Calculated properties

DFT (r2SCAN) run on tetragonal IrMn2Pt9 in No. 123 finished: E_hull = 47 meV/atom, cohesive energy = 5.70 eV per atom, Fermi-level density of states = 0.94 per eV per atom, unrenormalized Sommerfeld coefficient γ0 = 26.5 mJ/(mol K²), density ρ = 18.98 g/cm^3, energy of formation including the spin-orbit interaction = -0.292 eV per atom
DFT (r2SCAN) run on rhombohedral Mo15Se19 in No. 167 finished: E_hull = 49 meV/atom, cohesive energy = 4.48 eV per atom, Fermi-level density of states = 0.49 per eV per atom, unrenormalized Sommerfeld coefficient γ0 = 39.4 mJ/(mol K²), density ρ = 6.14 g/cm^3
DFT (r2SCAN) run on orthorhombic AlHo in No. 57 finished: E_hull = 0.0 meV/atom, Fermi-level density of states = 0.57 per eV per atom, unrenormalized Sommerfeld coefficient γ0 = 2.70 mJ/(mol K²), density ρ = 6.97 g/cm^3; vs experiment: density = 6.892 g/cm³ (X-ray density)
r²SCAN+rVV10 run on rhombohedral In4MnSe8Sn in No. 160 finished: E_hull = 38 meV/atom, cohesive energy = 3.44 eV per atom, Fermi-level density of states = 0.08 per eV per atom, unrenormalized Sommerfeld coefficient γ0 = 2.5 mJ/(mol K²), density ρ = 5.79 g/cm^3, energy of formation including the spin-orbit interaction = -0.646 eV per atom
DFT (r2SCAN) run on hexagonal Ni3SrZn2 in No. 191 finished: E_hull = 8 meV/atom, cohesive energy = 3.31 eV per atom, Fermi-level density of states = 0.48 per eV per atom, unrenormalized Sommerfeld coefficient γ0 = 6.72 mJ/(mol K²), density ρ = 7.12 g/cm^3
DFT (r2SCAN) run on orthorhombic Co3Ga4Ru in No. 47 finished: E_hull = 28 meV/atom, cohesive energy = 4.21 eV per atom, Fermi-level density of states = 0.25 per eV per atom, unrenormalized Sommerfeld coefficient γ0 = 4.80 mJ/(mol K²), density ρ = 9.46 g/cm^3
DFT (r2SCAN) run on orthorhombic EuGa2O4 in No. 40 finished: E_hull = 78 meV/atom, cohesive energy = 5.14 eV per atom, Fermi-level density of states = 0.32 per eV per atom, unrenormalized Sommerfeld coefficient γ0 = 5.32 mJ/(mol K²), density ρ = 5.82 g/cm^3
DFT (r2SCAN) run on orthorhombic Pt6Sc5Zr in No. 71 finished: E_hull = 52 meV/atom, cohesive energy = 6.24 eV per atom, Fermi-level density of states = 0.67 per eV per atom, unrenormalized Sommerfeld coefficient γ0 = 19.1 mJ/(mol K²), density ρ = 11.46 g/cm^3, energy of formation including the spin-orbit interaction = -1.225 eV per atom
DFT (r2SCAN) run on monoclinic In3La2Zn in No. 8 finished: E_hull = 13 meV/atom, cohesive energy = 3.38 eV per atom, Fermi-level density of states = 0.34 per eV per atom, unrenormalized Sommerfeld coefficient γ0 = 4.80 mJ/(mol K²), density ρ = 7.08 g/cm^3
DFT (r2SCAN) run on tetragonal Mn2MoNPt in No. 123 finished: E_hull = 139 meV/atom, cohesive energy = 4.97 eV per atom, Fermi-level density of states = 0.71 per eV per atom, unrenormalized Sommerfeld coefficient γ0 = 8.35 mJ/(mol K²), density ρ = 10.67 g/cm^3, energy of formation including the spin-orbit interaction = -0.451 eV per atom
r²SCAN+rVV10 run on KCoUTe3 in Cmcm finished: E_hull = 38 meV/atom, cohesive energy = 4.10 eV per atom, Fermi-level density of states = 0.38 per eV per atom, unrenormalized Sommerfeld coefficient γ0 = 5.34 mJ/(mol K²), density ρ = 6.31 g/cm^3, energy of formation including the spin-orbit interaction = -0.855 eV per atom
r²SCAN+rVV10 run on trigonal BaCaNi3 in No. 156 finished: E_hull = 62 meV/atom, cohesive energy = 3.85 eV per atom, Fermi-level density of states = 0.64 per eV per atom, unrenormalized Sommerfeld coefficient γ0 = 7.60 mJ/(mol K²), density ρ = 4.79 g/cm^3
DFT (r2SCAN) run on monoclinic C3Cu3Hf2V4 in No. 15 finished: E_hull = 54 meV/atom, cohesive energy = 5.97 eV per atom, Fermi-level density of states = 0.68 per eV per atom, unrenormalized Sommerfeld coefficient γ0 = 19.1 mJ/(mol K²), density ρ = 8.92 g/cm^3, energy of formation including the spin-orbit interaction = -0.474 eV per atom
DFT (r2SCAN) run on monoclinic MgPdPt3 in No. 11 finished: E_hull = 71 meV/atom, cohesive energy = 5.00 eV per atom, Fermi-level density of states = 0.83 per eV per atom, unrenormalized Sommerfeld coefficient γ0 = 9.75 mJ/(mol K²), density ρ = 15.56 g/cm^3, energy of formation including the spin-orbit interaction = -0.420 eV per atom
DFT (r2SCAN) run on Mg14ZrMn in Amm2 finished: E_hull = 52 meV/atom, cohesive energy = 2.02 eV per atom, Fermi-level density of states = 0.40 per eV per atom, unrenormalized Sommerfeld coefficient γ0 = 15.0 mJ/(mol K²), density ρ = 2.29 g/cm^3
DFT (r2SCAN) run on tetragonal BiO6ScTa in No. 102 finished: E_hull = 89 meV/atom, cohesive energy = 6.08 eV per atom, Fermi-level density of states = 0.19 per eV per atom, unrenormalized Sommerfeld coefficient γ0 = 4.05 mJ/(mol K²), density ρ = 7.58 g/cm^3, energy of formation including the spin-orbit interaction = -2.544 eV per atom
DFT (r2SCAN) run on cubic Ga7Ir3 in No. 229 finished: E_hull = 88 meV/atom, cohesive energy = 4.51 eV per atom, Fermi-level density of states = 0.32 per eV per atom, unrenormalized Sommerfeld coefficient γ0 = 7.6 mJ/(mol K²), density ρ = 10.49 g/cm^3, energy of formation including the spin-orbit interaction = -0.378 eV per atom
DFT (r2SCAN) run on tetragonal AlPt2YZn in No. 119 finished: E_hull = 39 meV/atom, cohesive energy = 5.15 eV per atom, Fermi-level density of states = 0.43 per eV per atom, unrenormalized Sommerfeld coefficient γ0 = 5.10 mJ/(mol K²), density ρ = 10.42 g/cm^3, energy of formation including the spin-orbit interaction = -1.023 eV per atom
DFT (r2SCAN) run on monoclinic SbZnZr2 in No. 11 finished: E_hull = 85 meV/atom, cohesive energy = 4.47 eV per atom, Fermi-level density of states = 0.49 per eV per atom, unrenormalized Sommerfeld coefficient γ0 = 4.64 mJ/(mol K²), density ρ = 7.40 g/cm^3, energy of formation including the spin-orbit interaction = -0.618 eV per atom
DFT (r2SCAN) run on orthorhombic Al4RhY in No. 63 finished: E_hull = 82 meV/atom, cohesive energy = 4.71 eV per atom, Fermi-level density of states = 0.28 per eV per atom, unrenormalized Sommerfeld coefficient γ0 = 3.96 mJ/(mol K²), density ρ = 4.60 g/cm^3
DFT (r2SCAN) run on orthorhombic Co6Ga6La in No. 71 finished: E_hull = 34 meV/atom, cohesive energy = 4.07 eV per atom, Fermi-level density of states = 0.42 per eV per atom, unrenormalized Sommerfeld coefficient γ0 = 12.9 mJ/(mol K²), density ρ = 8.09 g/cm^3
DFT (r2SCAN) run on monoclinic PtSnY2 in No. 11 finished: E_hull = 0.0 meV/atom, cohesive energy = 5.42 eV per atom, Fermi-level density of states = 0.25 per eV per atom, unrenormalized Sommerfeld coefficient γ0 = 2.36 mJ/(mol K²), density ρ = 8.13 g/cm^3, energy of formation including the spin-orbit interaction = -1.108 eV per atom
DFT (r2SCAN) run on trigonal Al6PdY2 in No. 164 finished: E_hull = 69 meV/atom, cohesive energy = 4.35 eV per atom, Fermi-level density of states = 0.41 per eV per atom, unrenormalized Sommerfeld coefficient γ0 = 8.73 mJ/(mol K²), density ρ = 4.34 g/cm^3
DFT (r2SCAN) run on orthorhombic ordered V3W0.5Mo0.5 in No. 38 finished: E_hull = 8 meV/atom, cohesive energy = 5.26 eV per atom, Fermi-level density of states = 1.10 per eV per atom, unrenormalized Sommerfeld coefficient γ0 = 10.32 mJ/(mol K²), density ρ = 8.73 g/cm^3, energy of formation including the spin-orbit interaction = -0.058 eV per atom